Simulation summary

When hexagonal HfTi6Sn4 intermetallic [P-6m2] is calculated with r2SCAN, the volume per atom is 20.3 A^3/atom.

When cubic Sr3Ca intermetallic [Pm-3m] is calculated with r2SCAN, the volume per atom is 53.2 A^3/atom.

When tetragonal RuAl5 intermetallic [I4/mcm] is calculated with SevenNet-l3i5 (machine-learned potential), the volume per atom is 16.8 A^3/atom.

We ran r2SCAN+rVV10 on rhombohedral CsNa2SbCl6 [R3] and found that its volume per atom is 28.8 A^3/atom.